Q: What does GGA-PBEsol give for TiSn2 (Fddd)?
A: The volume of the unit cell is 1038 Å³, the number of formula units Z is 16 and the volume per atom is 21.62 Å³.

Task: estimate the PET-OMAD-S (machine-learned potential) result for BiCa4Se2I (I4/mmm).
Answer: volume of the unit cell (16 atoms) 466.3 Å³ and volume per atom 29.14 Å³

Task: estimate the r²SCAN+U result for Mo5AlO9 (P2/c).
Answer: volume of the unit cell (Z = 4) 667.8 Å³ and volume per atom 11.13 Å³

Task: estimate the GGA-PBE result for SnZn4GeSi2N8 (P1).
Answer: volume of the unit cell (16 atoms) 186.3 Å³ and volume per atom 11.64 Å³